Simulation summary

According to r2SCAN, Ti3Ir2Zn3 [P-62m] has a real relative permittivity (n² − k²) at 633 nm of 1.4 and an imaginary relative permittivity (2nk) at 633 nm of 27.
According to r2SCAN, LaZnSi [Pmmm] has a real relative permittivity (n² − k²) at 633 nm of 5.3 and an imaginary relative permittivity (2nk) at 633 nm of 15.
At the r2SCAN level, VWB2 [Pmc21] shows a real relative permittivity (n² − k²) at 633 nm of -0.95 and an imaginary relative permittivity (2nk) at 633 nm of 22.
At the r2SCAN level, Hf4Sn2CN [P-3m1] shows a real relative permittivity (n² − k²) at 633 nm of 1.3 and an imaginary relative permittivity (2nk) at 633 nm of 16.
At the r2SCAN level, CaCu5-type YCu5 [P6/mmm] shows a real relative permittivity (n² − k²) at 633 nm of -8.7 and an imaginary relative permittivity (2nk) at 633 nm of 10.
At the r2SCAN level, Li3Sc2HfS6 [C2/m] shows a real relative permittivity (n² − k²) at 633 nm of 5.4 and an imaginary relative permittivity (2nk) at 633 nm of 0.18.
At the r2SCAN+rVV10 level, La6SiAs2S3 [C2/m] shows a real relative permittivity (n² − k²) at 633 nm of 5.3 and an imaginary relative permittivity (2nk) at 633 nm of 4.5.
According to r2SCAN+rVV10, Y8GeAs3Te4 [R-3m] has a real relative permittivity (n² − k²) at 633 nm of 6.6 and an imaginary relative permittivity (2nk) at 633 nm of 6.6.
According to r2SCAN, Ni12As5 [I4/m] has a real relative permittivity (n² − k²) at 633 nm of -4.1 and an imaginary relative permittivity (2nk) at 633 nm of 16.
According to r2SCAN, FeIr3Al4 [P4/mmm] has a real relative permittivity (n² − k²) at 633 nm of 3.5 and an imaginary relative permittivity (2nk) at 633 nm of 16.
According to r2SCAN, Ti2RhPt [P4/mmm] has a real relative permittivity (n² − k²) at 633 nm of -3.7 and an imaginary relative permittivity (2nk) at 633 nm of 24.
According to r2SCAN, Sc4Pt2In [P63/mmc] has a real relative permittivity (n² − k²) at 633 nm of -3.6 and an imaginary relative permittivity (2nk) at 633 nm of 11.
According to r2SCAN, CaPd6In6 [Immm] has a real relative permittivity (n² − k²) at 633 nm of -8.4 and an imaginary relative permittivity (2nk) at 633 nm of 17.
At the r2SCAN level, Ba2AuAl7 [P-4m2] shows a real relative permittivity (n² − k²) at 633 nm of 0.75 and an imaginary relative permittivity (2nk) at 633 nm of 30.
According to r2SCAN, Sr2CaGa [P4/mmm] has a real relative permittivity (n² − k²) at 633 nm of -8.4 and an imaginary relative permittivity (2nk) at 633 nm of 5.2.
According to r2SCAN, Hf2WZn [P4/mmm] has a real relative permittivity (n² − k²) at 633 nm of 6.2 and an imaginary relative permittivity (2nk) at 633 nm of 15.